First-principles data

crystal, symmetry, system, functional, remark, result
cubic barium yttrium tantalate, Fm-3m, electron transport, HSE06 with spin–orbit coupling, -, thermopower S with 1e+18 carriers/cm³ at 300 K -539 μV/K; thermopower S with 1e+19 carriers/cm³ at 300 K -344 μV/K; thermopower S with 1e+20 carriers/cm³ at 300 K -171 μV/K; thermopower S with 1e+21 carriers/cm³ at 300 K -68 μV/K
monoclinic yttrium pyrogermanate, C2/m, electron transport, HSE06 with spin–orbit coupling, -, thermopower S with 1e+18 carriers/cm³ at 300 K -391 μV/K; thermopower S with 1e+19 carriers/cm³ at 300 K -202 μV/K; thermopower S with 1e+20 carriers/cm³ at 300 K -63 μV/K
scheelite-type sodium pertechnetate, -, hole carriers, HSE06 with spin–orbit coupling, -, thermopower S with 1e+18 carriers/cm³ at 300 K 755 μV/K; thermopower S with 1e+19 carriers/cm³ at 300 K 557 μV/K; thermopower S with 1e+20 carriers/cm³ at 300 K 360 μV/K; thermopower S with 1e+21 carriers/cm³ at 300 K 178 μV/K
trigonal RhAgBaF6, P312, hole carriers, HSE06 with spin–orbit coupling, "The holes are so heavy that they may hop rather than move in bands, which the calculation assumes", thermopower S with 1e+18 carriers/cm³ at 300 K 849 μV/K; thermopower S with 1e+19 carriers/cm³ at 300 K 651 μV/K; thermopower S with 1e+20 carriers/cm³ at 300 K 452 μV/K; thermopower S with 1e+21 carriers/cm³ at 300 K 252 μV/K
monoclinic C2H3AgN4, C2/c, hole carriers, r2SCAN with spin–orbit coupling, -, thermopower S with 1e+18 carriers/cm³ at 300 K 719 μV/K; thermopower S with 1e+19 carriers/cm³ at 300 K 520 μV/K; thermopower S with 1e+20 carriers/cm³ at 300 K 322 μV/K; thermopower S with 1e+21 carriers/cm³ at 300 K 123 μV/K
NaAsF6, Fm-3m, holes, r2SCAN with spin–orbit coupling, "The holes are so heavy that they may hop rather than move in bands, which the calculation assumes", thermopower S with 1e+18 carriers/cm³ at 300 K 852 μV/K; thermopower S with 1e+19 carriers/cm³ at 300 K 654 μV/K; thermopower S with 1e+20 carriers/cm³ at 300 K 455 μV/K; thermopower S with 1e+21 carriers/cm³ at 300 K 256 μV/K
rhombohedral Bi2Ge2Te5, R3m, hole carriers, HSE06 with spin–orbit coupling, -, thermopower S with 1e+18 carriers/cm³ at 300 K 51 μV/K; thermopower S with 1e+19 carriers/cm³ at 300 K 61 μV/K; thermopower S with 1e+20 carriers/cm³ at 300 K 37 μV/K
rhombohedral PrTlTe2, R-3m, electron transport, HSE06 hybrid DFT, -, thermopower S with 1e+18 carriers/cm³ at 300 K -568 μV/K; thermopower S with 1e+19 carriers/cm³ at 300 K -371 μV/K; thermopower S with 1e+20 carriers/cm³ at 300 K -185 μV/K; thermopower S with 1e+21 carriers/cm³ at 300 K -55 μV/K
monoclinic AgYSeS, P2_1, hole carriers, HSE06 with spin–orbit coupling, -, thermopower S with 1e+18 carriers/cm³ at 300 K 412 μV/K; thermopower S with 1e+19 carriers/cm³ at 300 K 221 μV/K; thermopower S with 1e+20 carriers/cm³ at 300 K 74 μV/K; thermopower S with 1e+21 carriers/cm³ at 300 K 28 μV/K
B1 cadmium selenide, -, hole carriers, HSE06 with spin–orbit coupling, -, thermopower S with 1e+18 carriers/cm³ at 300 K 616 μV/K; thermopower S with 1e+19 carriers/cm³ at 300 K 467 μV/K; thermopower S with 1e+20 carriers/cm³ at 300 K 288 μV/K; thermopower S with 1e+21 carriers/cm³ at 300 K 128 μV/K
triclinic Cr2Sr6Li2ON8, P-1, hole carriers, HSE06 with spin–orbit coupling, -, thermopower S with 1e+18 carriers/cm³ at 300 K 690 μV/K; thermopower S with 1e+19 carriers/cm³ at 300 K 493 μV/K; thermopower S with 1e+20 carriers/cm³ at 300 K 299 μV/K; thermopower S with 1e+21 carriers/cm³ at 300 K 120 μV/K
orthorhombic CdMg2TeSe2, Cmc2_1, hole carriers, r2SCAN with spin–orbit coupling, -, thermopower S with 1e+18 carriers/cm³ at 300 K 562 μV/K; thermopower S with 1e+19 carriers/cm³ at 300 K 368 μV/K; thermopower S with 1e+20 carriers/cm³ at 300 K 196 μV/K; thermopower S with 1e+21 carriers/cm³ at 300 K 64 μV/K
rhombohedral NbSr3LiO6, R-3c, electron transport, r2SCAN with spin–orbit coupling, -, thermopower S with 1e+18 carriers/cm³ at 300 K -670 μV/K; thermopower S with 1e+19 carriers/cm³ at 300 K -472 μV/K; thermopower S with 1e+20 carriers/cm³ at 300 K -279 μV/K; thermopower S with 1e+21 carriers/cm³ at 300 K -111 μV/K
half-Heusler PtScSb, -, electron transport, r2SCAN with spin–orbit coupling, "The undoped crystal's own electrons and holes change the coefficient by 10 μV/K or more up to 10¹⁸ per cm³ at 600 K and up to 10¹⁹ at 900 K, and the second set's often at heavier doping and lower temperature too. Those values, of which some even have their sign reversed, hang on the gap, and on giving electrons and holes the same relaxation time. HSE06 gives these bands a gap of 0.79 eV", thermopower S with 1e+18 carriers/cm³ at 300 K -639 μV/K; thermopower S with 1e+19 carriers/cm³ at 300 K -441 μV/K; thermopower S with 1e+20 carriers/cm³ at 300 K -246 μV/K; thermopower S with 1e+21 carriers/cm³ at 300 K -83 μV/K
triclinic GaZn3AgS5, P1, hole carriers, r2SCAN with spin–orbit coupling, -, thermopower S with 1e+18 carriers/cm³ at 300 K 587 μV/K; thermopower S with 1e+19 carriers/cm³ at 300 K 390 μV/K; thermopower S with 1e+20 carriers/cm³ at 300 K 207 μV/K; thermopower S with 1e+21 carriers/cm³ at 300 K 73 μV/K
hexagonal YRbTe2, P6_3/mmc, electron transport, r2SCAN with spin–orbit coupling, -, thermopower S with 1e+18 carriers/cm³ at 300 K -534 μV/K; thermopower S with 1e+19 carriers/cm³ at 300 K -338 μV/K; thermopower S with 1e+20 carriers/cm³ at 300 K -155 μV/K; thermopower S with 1e+21 carriers/cm³ at 300 K -45 μV/K